compound  space group  functional  result
Ba2AuP  Fm-3m  PET-MAD-S 1.6 (machine-learned potential)  unit-cell volume 488.8 Å³; number of atoms in the cell 16
WMoSe4  P-6m2  GFN1-xTB (tight binding)  volume of the conventional unit cell 116.1 Å³; number of atoms in the cell 6
TiW3  Cmcm  DFT-PBEsol  unit cell volume 248.3 Å³; number of formula units Z 4; volume per atom 15.52 Å³
VMoP2  Imm2  DFT (r2SCAN)  unit-cell volume 110.5 Å³; number of formula units Z 2; volume per atom 13.81 Å³
PdRuF6  R-3  DFT (r2SCAN)  unit-cell volume (hexagonal axes, 24 atoms) 314.6 Å³; volume per atom 13.11 Å³
Li2PNbS6  R3  DFT-PBE  cell volume V (hexagonal axes) 670.3 Å³; number of atoms in the cell 30; volume per atom 22.34 Å³
SiSn  P-6m2  GFN1-xTB (tight binding)  conventional cell volume 109.0 Å³; number of formula units Z 2; volume per atom 27.25 Å³
Mg5Ge4Te9  P-3m1  HSEsol  volume of the unit cell 465.3 Å³; number of formula units Z 1